DFT results

r2SCAN run on Ba₂O₆SrW (Fm-3m) finished: B_0 = 116 GPa
r2SCAN with HSE06 band edges run on rhombohedral tetraaluminium tricarbide (R-3m), beryllium-on-aluminum substitution (BeAl), site 6c at 0 0 0.29, in the growth that favours it most finished: formation energy for E_F in the middle of the band gap = 1.02 eV
r2SCAN run on CaCu₆O₈ (Fm-3m) finished: mean Bader atomic volume of calcium = 10.0 Å³, mean Bader atomic volume of copper = 13.9 Å³, mean Bader atomic volume of oxygen = 11.8 Å³
r2SCAN run on CaLu₂O₄ (Cmcm) finished: G-modulus = 70.0 GPa, modulus of elasticity = 180 GPa, lateral contraction ratio ν = 0.29, density ρ = 8.08 g/cm³, bulk modulus (K) = 142 GPa, universal anisotropy factor A_U = 1.3 [measured: CaLu2O4 (CaFe2O4 type, Pnma): density = 8.09 g/cm³ (single crystal, X-ray diffraction)]
r2SCAN run on BiPd₉Ti₂ (P4/mmm) finished: L* = 84, CIELAB a* (+ red, − green) = -1, CIELAB b* = 2, CIE 1976 a,b chroma = 2
r2SCAN run on Y2Pt2Cu (Immm) finished: G-modulus = 34.4 GPa, modulus of elasticity = 94.3 GPa, lateral contraction ratio ν = 0.37, density ρ = 10.4 g/cm³, bulk modulus (K) = 123 GPa, universal anisotropy factor A_U = 1.3
r2SCAN run on AuGa₃La (I-4m2) finished: worst-axis ρ_0λ = 22.1 ×10⁻¹⁶ Ω m²
HSE06 run on CaPZn (C2/m) finished: calculated minimum direct energy gap = 1.26 eV, calculated E_gap with SO coupling = 1.16 eV
PBEsol run on Co₄NbV₃ (I4/mmm) finished: lowest q = 0 optical phonon frequency ν_opt (minus sign if imaginary) = 92.37 1/cm
HSE06 run on GeInY (Cmcm) finished: calculated band gap = 0.00 eV
r2SCAN run on Co₇P₄ (P-6m2) finished: Co-3d N(E_F) per eV per Co atom = 0.49, P-3p N(E_F) per eV per P atom = 0.11
r2SCAN+U run on LaO₈Sr₃Ti₂ (P1) finished: m_e* = 2.10 m_0
r2SCAN run on CuZr₃ (P4/mmm), at 300 K finished: 50% thermal conductivity accumulation frequency = 78 1/cm, 90% thermal conductivity accumulation frequency = 157 1/cm
r2SCAN run on Nb₄PtTa₅ (P4/mmm) finished: per-atom electron population of the occupied Ta(5d) states = 3.9, band center ε_5d − E_F of occupied Ta states = -1.89 eV, per-atom electron population of the occupied Nb(4d) states = 4.3, band center ε_4d − E_F of occupied Nb states = -1.76 eV, per-atom electron population of the occupied Pt(5d) states = 8.8, band center ε_5d − E_F of occupied Pt states = -4.39 eV
r2SCAN+SOC run on AgO₃Te (P2₁/m), holes finished: thermopower S with 1e+18 carriers/cm³ at 600 K = 790 uV/K, thermopower S with 1e+19 carriers/cm³ at 600 K = 591 uV/K, thermopower S with 1e+20 carriers/cm³ at 600 K = 393 uV/K, thermopower S with 1e+21 carriers/cm³ at 600 K = 196 uV/K
PBEsol run on CsCuS (Cmcm), neutral vacant cesium site (VCs), 36-atom cell, from the pure elements finished: defect formation energy = 2.61 eV